DFT results

compound; space group; functional; result
K2Ni(OH)6; R-3; PBE; "density 2.63 g/cm³; energy above competing phases 32 meV/atom; cohesive energy 3.70 eV/atom"
orthorhombic silver thioarsenate; Pmn2₁, #31; PBE; "density 4.71 g/cm³; energy above competing phases 7 meV/atom; cohesive energy 2.94 eV/atom"
double perovskite La₂MgO₆Zr; -; PBEsol; density 6.21 g/cm³
orthorhombic AlK₄O₄Rb; Pmmn, #59; r2SCAN; "density 2.85 g/cm³; cohesive energy 3.73 eV/atom"